r2SCAN + SOC gives LaAg5F8 (I-4m2) (remark: The undoped crystal's own electrons and holes change the coefficient by 10 μV/K or more up to 10¹⁹ per cm³ at 900 K, and the second set's often at heavier doping and lower temperature too. Those values hang on the gap, and on giving electrons and holes the same relaxation time. r2SCAN usually makes a gap too narrow. HSE06 gives these bands a gap of 2.62 eV; The holes are so heavy that they may hop rather than move in bands, which the calculation assumes) a undoped Seebeck coefficient (a, 900 K) of -646 μV/K and a undoped Seebeck coefficient (c, 900 K) of -696 μV/K. HSE06 + SOC gives Nb3TeI7 (P3m1) a undoped Seebeck coefficient (600 K) of -329 μV/K and a undoped Seebeck coefficient (900 K) of -289 μV/K.